DFT results

compound & space group & system & method & result \\
\hline
MgO & Fm-3m, #225 & defect pair of a gallium-on-magnesium substitution and a nitrogen-on-oxygen substitution & DFT-r2SCAN & lowest energy found relative to the nearest pair (charge 0, 3.64 Å apart) 0.83 eV; lowest energy found relative to the nearest pair (charge 0, 4.7 Å apart) 0.82 eV \\
CuAu-I ordered InGaAs2 & P-4m2 & S on As's site next to Zn on Ga's site, an ordered alloy & DFT-r2SCAN & lowest energy found relative to the nearest pair (charge 0, 4.84 Å apart) 0.28 eV; lowest energy found relative to the nearest pair (charge 0, 5.01 Å apart) 0.30 eV \\
monoclinic ZrO2 & P21/c & N on O's site next to Sc on Zr's site & DFT-r2SCAN & lowest energy found relative to the nearest pair (charge -2, 4.63 Å apart) -0.17 eV; lowest energy found relative to the nearest pair (charge -2, 4.94 Å apart) -0.18 eV \\
zinc-blende GaAs & F-43m, #216 & defect pair of a carbon-on-arsenic substitution and gallium on the arsenic site & DFT-r2SCAN & lowest energy found relative to the nearest pair (charge -3, 5.67 Å apart) -0.06 eV \\
zincite (ZnO) & - & defect pair of a silver-on-zinc substitution and a silicon-on-zinc substitution & DFT-r2SCAN & lowest energy found relative to the nearest pair (charge +1, 4.56 Å apart) 0.40 eV \\